Simulation summary

- Cd2Pb2SSe3 (No. 160): MACE-MPA-0 (machine-learned potential) unit cell volume (hexagonal axes) 805.9 Å³, number of formula units Z 3
- La5Si2As (No. 140): r2SCAN unit cell volume (Z = 4) 904.6 Å³
- VTiO4 (No. 113): MACE-MPA-0 (machine-learned potential) unit cell volume (Z = 2) 126.5 Å³
- cesium tetrathioarsenate (No. 62): r²SCAN+rVV10 unit cell volume (32 atoms) 1086 Å³, volume per atom 33.94 Å³
- CuIrY2C (No. 123): r²SCAN+SOC unit cell volume 93.75 Å³, number of formula units Z 1, volume per atom 18.75 Å³
- SnPt2S2Te4 (C2/m): rVV10 unit cell volume 462.1 Å³, number of atoms in the cell 18
- CuHf5 (No. 123): r2SCAN unit cell volume (6 atoms) 122.8 Å³, volume per atom 20.47 Å³
- AuV (No. 51): vdW-DF unit cell volume (4 atoms) 65.33 Å³
- eta-Hf3N2 (No. 166): r2SCAN unit cell volume (hexagonal axes, 15 atoms) 207.9 Å³
- Sn3Co3As4 (No. 14): r²SCAN+rVV10 unit cell volume (Z = 2) 361.4 Å³, volume per atom 18.07 Å³
- silicon(IV) oxide (No. 182): r2SCAN unit cell volume 189.2 Å³, number of formula units Z 4
- Al2ScSi (No. 139): PBEsol unit cell volume 131.3 Å³, number of formula units Z 2
- In2NiLaSi (No. 44): MACE-MPA-0 (machine-learned potential) unit cell volume 217.2 Å³, number of atoms in the cell 10, volume per atom 21.72 Å³
- ferberite (FeWO4) (P2/c): r²SCAN+U+rVV10 unit cell volume (Z = 2) 133.8 Å³
- TaAlMg2O6 (No. 146): PBEsol unit cell volume (hexagonal axes, Z = 3) 302.2 Å³
- gallium orthovanadate (No. 109): r²SCAN+U unit cell volume 235.9 Å³, number of atoms in the cell 24